Calculated properties

| crystal | space group | system | theory | remark | result |
|---|---|---|---|---|---|
| wurtzite BeO | P63mc | Li on Be's site | r2SCAN with HSE06 band edges | further charges may be stable | no-phonon line energy for electron trapping by the defect in charge state 0 7.72 eV; reorganisation energy λ for electron capture by a centre of charge 0 1.35 eV; mean phonon energy of the q → q − 1 electron-capture transition with q = 0 107 meV; lower-bound estimate of the Huang–Rhys parameter S for electron trapping in charge state 0 12.6; classical CC-diagram barrier to nonradiative electron trapping by a defect of charge 0 7.54 eV; E<sub>em</sub> (radiative e⁻ capture, initial charge 0) 6.37 eV |
| Lu2O3 | Ia-3 | Ce on Lu's site, site 8a at 0 0 0 | hybrid DFT (HSE06) | - | ZPL for capture of a valence-band hole (initial charge state 0) 2.99 eV; Franck–Condon shift for hole capture at charge 0 1.17 eV; mean phonon energy ħω for hole capture at q = 0 66 meV; lower-bound Huang-Rhys factor for capture of a hole by the defect with charge 0 17.7; classical barrier ΔE<sub>b</sub> for non-radiative hole capture in the 0 charge state 0.71 eV; peak emission energy E<sub>em</sub> for hole capture at charge 0 (if radiative) 1.82 eV |
| zircon VScO<sub>4</sub> | - | hydrogen at an interstitial site (H<sub>i</sub>) | hybrid DFT (HSE06) | further charges may be stable | ZPL for capture of a valence-band hole (initial charge state 0) 3.10 eV; Franck–Condon shift for hole capture at charge 0 1.29 eV; mean phonon energy ħω for hole capture at q = 0 86 meV; lower-bound Huang-Rhys factor for capture of a hole by the defect with charge 0 14.9; classical barrier ΔE<sub>b</sub> for non-radiative hole capture in the 0 charge state 0.63 eV; peak emission energy E<sub>em</sub> for hole capture at charge 0 (if radiative) 1.81 eV |
| C16H17N3O4 | P-1 | H vacancy, site 2i at 0.19 0.44 0.7 | r2SCAN+rVV10 with HSE06 band edges | - | ZPL for capture of a valence-band hole (initial charge state -1) 1.68 eV |
| AgC6F5 | Cmcm | O on F's site, site 8g at 0.24 0.4 0.25 | r2SCAN+rVV10 with HSE06 band edges | - | no-phonon line energy for electron trapping by the defect in charge state 0 2.11 eV; reorganisation energy λ for electron capture by a centre of charge 0 0.39 eV; mean phonon energy of the q → q − 1 electron-capture transition with q = 0 107 meV; classical CC-diagram barrier to nonradiative electron trapping by a defect of charge 0 1.87 eV; E<sub>em</sub> (radiative e⁻ capture, initial charge 0) 1.72 eV; emission linewidth at 300 K for electron capture by the 0 charge state 0.49 eV |
| sinoite (Si<sub>2</sub>ON<sub>2</sub>) | - | silicon vacancy (V<sub>Si</sub>) | r2SCAN with HSE06 band edges | further charges may be stable | no-phonon line energy for electron trapping by the defect in charge state 0 3.94 eV |
| CsOH·3H<sub>2</sub>O | #14 | potassium substitutional on cesium (K<sub>Cs</sub>) | r2SCAN+rVV10 with HSE06 band edges | - | no-phonon line energy for electron trapping by the defect in charge state +1 4.61 eV; reorganisation energy λ for electron capture by a centre of charge +1 2.12 eV; mean phonon energy of the q → q − 1 electron-capture transition with q = +1 137 meV; classical CC-diagram barrier to nonradiative electron trapping by a defect of charge +1 0.73 eV; E<sub>em</sub> (radiative e⁻ capture, initial charge +1) 2.49 eV; emission linewidth at 300 K for electron capture by the +1 charge state 1.28 eV |
| ordered Sr<sub>2.5</sub>Ca<sub>0.5</sub>AlO<sub>4</sub>F | #42 | fluorine vacancy (V<sub>F</sub>) | r2SCAN with HSE06 band edges | - | ZPL for capture of a valence-band hole (initial charge state 0) 3.49 eV; Franck–Condon shift for hole capture at charge 0 1.14 eV; mean phonon energy ħω for hole capture at q = 0 44 meV; lower-bound Huang-Rhys factor for capture of a hole by the defect with charge 0 25.7; classical barrier ΔE<sub>b</sub> for non-radiative hole capture in the 0 charge state 1.22 eV; peak emission energy E<sub>em</sub> for hole capture at charge 0 (if radiative) 2.35 eV |
| BaS<sub>3</sub> | #113 | nitrogen substitutional on sulfur (N<sub>S</sub>), site 4e at 0.18 0.68 0.48 | r2SCAN+rVV10 with HSE06 band edges | - | ZPL for capture of a valence-band hole (initial charge state -1) 1.74 eV; Franck–Condon shift for hole capture at charge -1 0.51 eV; mean phonon energy ħω for hole capture at q = -1 43 meV; lower-bound Huang-Rhys factor for capture of a hole by the defect with charge -1 11.9; classical barrier ΔE<sub>b</sub> for non-radiative hole capture in the -1 charge state 0.72 eV; peak emission energy E<sub>em</sub> for hole capture at charge -1 (if radiative) 1.22 eV |
| ZnCN2 | I-42d | N vacancy | r2SCAN with HSE06 band edges | - | ZPL for capture of a valence-band hole (initial charge state 0) 3.15 eV; Franck–Condon shift for hole capture at charge 0 1.06 eV; mean phonon energy ħω for hole capture at q = 0 112 meV; classical barrier ΔE<sub>b</sub> for non-radiative hole capture in the 0 charge state 1.04 eV; peak emission energy E<sub>em</sub> for hole capture at charge 0 (if radiative) 2.09 eV; luminescence band width at 300 K for capture of a hole by the defect with charge 0 0.82 eV |
| ordered Mg<sub>0.5</sub>Zn<sub>0.5</sub>Te<sub>0.5</sub>Se<sub>0.5</sub> | #160 | selenium vacancy (V<sub>Se</sub>) | r2SCAN+rVV10 with HSE06 band edges | - | no-phonon line energy for electron trapping by the defect in charge state +2 1.56 eV; reorganisation energy λ for electron capture by a centre of charge +2 0.92 eV; mean phonon energy of the q → q − 1 electron-capture transition with q = +2 13 meV; lower-bound estimate of the Huang–Rhys parameter S for electron trapping in charge state +2 72.7; classical CC-diagram barrier to nonradiative electron trapping by a defect of charge +2 0.11 eV; E<sub>em</sub> (radiative e⁻ capture, initial charge +2) 0.64 eV |
| K2Te | Fm-3m | K vacancy | r2SCAN+rVV10 with HSE06 band edges | further charges may be stable | no-phonon line energy for electron trapping by the defect in charge state 0 1.82 eV; reorganisation energy λ for electron capture by a centre of charge 0 0.43 eV; mean phonon energy of the q → q − 1 electron-capture transition with q = 0 15 meV; lower-bound estimate of the Huang–Rhys parameter S for electron trapping in charge state 0 28.6; classical CC-diagram barrier to nonradiative electron trapping by a defect of charge 0 1.12 eV; E<sub>em</sub> (radiative e⁻ capture, initial charge 0) 1.39 eV |
| Al<sub>2</sub>Se<sub>3</sub> | #9 | aluminum self-interstitial (Al<sub>i</sub>) | r2SCAN+rVV10 with HSE06 band edges | - | no-phonon line energy for electron trapping by the defect in charge state +3 1.49 eV; reorganisation energy λ for electron capture by a centre of charge +3 0.48 eV; mean phonon energy of the q → q − 1 electron-capture transition with q = +3 17 meV; lower-bound estimate of the Huang–Rhys parameter S for electron trapping in charge state +3 28.2; classical CC-diagram barrier to nonradiative electron trapping by a defect of charge +3 0.53 eV; E<sub>em</sub> (radiative e⁻ capture, initial charge +3) 1.01 eV |
| VInO<sub>4</sub>-III | - | hydrogen at an interstitial site (H<sub>i</sub>) | r2SCAN with HSE06 band edges | - | ZPL for capture of a valence-band hole (initial charge state 0) 3.32 eV; Franck–Condon shift for hole capture at charge 0 0.96 eV; mean phonon energy ħω for hole capture at q = 0 80 meV; lower-bound Huang-Rhys factor for capture of a hole by the defect with charge 0 12.0; classical barrier ΔE<sub>b</sub> for non-radiative hole capture in the 0 charge state 1.45 eV; peak emission energy E<sub>em</sub> for hole capture at charge 0 (if radiative) 2.36 eV |
| clinoenstatite (MgSiO3) | P21/c | Si on Mg's site, site 4e at 0.24 0.01 0.46 | r2SCAN with HSE06 band edges | further charges may be stable | ZPL for capture of a valence-band hole (initial charge state +1) 3.99 eV; Franck–Condon shift for hole capture at charge +1 2.16 eV; mean phonon energy ħω for hole capture at q = +1 68 meV; lower-bound Huang-Rhys factor for capture of a hole by the defect with charge +1 31.9; classical barrier ΔE<sub>b</sub> for non-radiative hole capture in the +1 charge state 0.39 eV; peak emission energy E<sub>em</sub> for hole capture at charge +1 (if radiative) 1.84 eV |
| SbAsO<sub>4</sub> | #11 | tin substitutional on antimony (Sn<sub>Sb</sub>) | r2SCAN+rVV10 with HSE06 band edges | - | no-phonon line energy for electron trapping by the defect in charge state 0 2.82 eV; reorganisation energy λ for electron capture by a centre of charge 0 1.00 eV; mean phonon energy of the q → q − 1 electron-capture transition with q = 0 55 meV; lower-bound estimate of the Huang–Rhys parameter S for electron trapping in charge state 0 18.0; classical CC-diagram barrier to nonradiative electron trapping by a defect of charge 0 0.83 eV; E<sub>em</sub> (radiative e⁻ capture, initial charge 0) 1.82 eV |